Crystal  Space group  Method  Remark  Formation energy per atom [eV/atom]
Sr4Se3  R-3m  rev-vdW-DF2  -  -1.78
orthorhombic Ta₂ZrC₂  Immm, #71  r²SCAN  -  -0.77
CdPb2Br6  R-3m  MS0  doubtful: it includes the strain energy of another functional's geometry  -0.95
KSbOSe  Cc  r2SCAN+rVV10  -  -1.23